[r2SCAN meta-GGA] CuPt-ordered InAlP2, under 3 GPa pressure: lowest zone-center optical phonon frequency (negative if imaginary) = 78.05 cm⁻¹, isotropic average of the lattice thermal conductivity tensor at 300 K = 43.38 W m-1 K-1, lattice thermal conductivity κ_⊥ (normal to c) at 300 K = 48.90 W m-1 K-1, lattice thermal conductivity parallel to c (300 K) = 32.35 W m-1 K-1, directionally averaged lattice thermal conductivity at 300 K without isotope scattering = 43.57 W m-1 K-1
[r2SCAN meta-GGA] Sc3RhPd2Sn3 in P-62m: Im ε_inter at ħω = 3 eV = 19, Im ε_inter at ħω = 5 eV = 8.9
[r2SCAN+rVV10] K2AuAlCl6 in C2: average Bader volume of K = 21.4 Å3, average Bader volume of Au = 35.8 Å3, average Bader volume of Al = 4.5 Å3, average Bader volume of Cl = 34.7 Å3
[r2SCAN+DMFT at 600 K with a fixed double counting] HfNi5 in F-43m, double counting: fixed, bands: r2scan, kelvin: 600: share of the density of states projected onto magnetic ions at the poorer gap edge in dynamical mean-field theory (0 if there is no gap or a wide band sets it) = 0.00 %
[r2SCAN meta-GGA] Ni2PtSi2 in P4/mbm: ρλ figure of merit along the worst transport axis = 38.4 ×10⁻¹⁶ Ω m²
[r2SCAN meta-GGA] KCu2Se2 in I4/mmm, tetragonal: plasma energy ħω_p = 2.6 eV, r.m.s. band velocity at the Fermi level = 0.33 ×10⁶ m/s, spin-summed Fermi-level DOS = 0.51 per eV per atom, electron-phonon coupling strength = 0.24, electron–phonon transport coupling constant λ_tr = 0.28, phonon energy at which the cumulative transport electron-phonon coupling reaches half its total = 9.9 meV
[r2SCAN meta-GGA] Sr2AgAuCo2Si4 in C222: lowest zone-center optical phonon frequency (negative if imaginary) = 83.08 cm⁻¹
[r2SCAN meta-GGA] Nb2Pd2LiAg in Amm2, orthorhombic: density of states N(E) averaged over approximately E_F ± 0.2 eV = 0.694 states/eV per atom
[DD-RSH-CAM] CdSO4·H2O in P21/c, monoclinic, O-site Cl, site multiplicity 4, Wyckoff letter e, coordinates 0.28 0.1 0.23: (1+/1−) transition level above the valence band = 5.64 eV, (1+/1−) transition level below the conduction band = 2.68 eV
[DFT (PBEsol)] AlGaN2 in P4/mmm, tetragonal, (1+1) SL: isotropic average of the lattice thermal conductivity tensor at 300 K = 26.67 W m-1 K-1, lattice thermal conductivity κ_⊥ (normal to c) at 300 K = 28.25 W m-1 K-1, lattice thermal conductivity parallel to c (300 K) = 23.52 W m-1 K-1, directionally averaged lattice thermal conductivity at 300 K without isotope scattering = 26.83 W m-1 K-1
[r2SCAN meta-GGA] Sc4GaTeSe2 in P2/m, monoclinic: Sc–Ga nearest-neighbor distance = 2.70 Å, Sc–Se nearest-neighbor distance = 2.71 Å, Sc–Te nearest-neighbor distance = 2.87 Å
[MACE-MPA-0 (machine-learned potential)] ScInN2 in C2/m: lowest zone-center optical phonon frequency (negative if imaginary) = 108.9 cm⁻¹